DFT results

crystal	space group	system	theory	remark	result
cubic CCd₂Ti₆	Fm3̄m	-	BEEF-vdW	-	DOS near E_F (about ±0.2 eV) 1.347 states/eV per atom; spin polarization near the Fermi level 22.84 %; largest local spin magnetic moment μ_spin 0.222 μB
PdCuSn2	P-3m1	(11-20) surface, 6.1 Å film	DFT-HSE06	-	DOS near E_F (about ±0.2 eV) 0.334 states/eV per atom
cubic AlMnNbPt	F4̄3m	-	r²SCAN+rVV10	-	DOS near E_F (about ±0.2 eV) 1.010 states/eV per atom; average band velocity magnitude at E_F 3.090 10⁵ m/s; spin polarization near the Fermi level -38.49 %; largest local spin magnetic moment μ_spin 3.282 μB
orthorhombic Ga₄La₃	Immm	-	DFT-PBEsol	-	DOS near E_F (about ±0.2 eV) 0.733 states/eV per atom
Hg4Ag3	I4/mmm	-	r²SCAN+SOC	-	DOS near E_F (about ±0.2 eV) 0.297 states/eV per atom
Cr6InSi	Pm-3	+2% biaxial strain in the (001) plane	r²SCAN+rVV10	-	DOS near E_F (about ±0.2 eV) 0.671 states/eV per atom
cubic CIn₂La₆	Fm3̄m	P = 1.5 GPa	optPBE-vdW	-	DOS near E_F (about ±0.2 eV) 1.049 states/eV per atom
trigonal As₂C₂Ti₃V	P3m1	-	DFT-r2SCAN	-	DOS near E_F (about ±0.2 eV) 0.525 states/eV per atom
tetragonal NiPdSn₄	P4/mmm	+1.5% uniaxial deformation along [001]	SOGGA	-	DOS near E_F (about ±0.2 eV) 0.401 states/eV per atom; E(ε) − E(0) 1.501 meV per atom; uniaxial stress σ (positive in tension) 1.608 GPa
TaW4	R-3m	+2% biaxial strain in the (11-20) plane, other dimensions held	DFT-r2SCAN	-	DOS near E_F (about ±0.2 eV) 0.369 states/eV per atom; E(ε) − E(0) 25.72 meV per atom; ⟨σ_∥⟩ (tension positive) 12.28 GPa
orthorhombic Ba₂CuNi	Amm2	at the lattice parameters of Ba₂PtCu	DFT-HSE06	-	DOS near E_F (about ±0.2 eV) 0.603 states/eV per atom; average band velocity magnitude at E_F 4.334 10⁵ m/s
rhombohedral Co₃CrSc₂	R3̄m	-	DFT-HSE06	-	DOS near E_F (about ±0.2 eV) 0.458 states/eV per atom
V2C	P-3m1	-	DFT-PBEsol	-	DOS near E_F (about ±0.2 eV) 0.534 states/eV per atom
rhombohedral CGe₃	R3m	-2.25% uniaxial deformation along [112̄0]	DFT-r2SCAN	doubtful: the average over energy may be far from the value at the Fermi level itself, and can even change the other way	DOS near E_F (about ±0.2 eV) 0.123 states/eV per atom
NbRu2Zn	Fm-3m	-	DFT-HSE06	-	DOS near E_F (about ±0.2 eV) 0.628 states/eV per atom; average band velocity magnitude at E_F 4.560 10⁵ m/s; modulus of rigidity (Hill average) 99.02 GPa; Hill Young's modulus E_H 261.4 GPa; c11 346.3 GPa; c12 189.7 GPa
B2 TiAu	Pm-3m	-	DFT-r2SCAN	doubtful	DOS near E_F (about ±0.2 eV) 0.794 states/eV per atom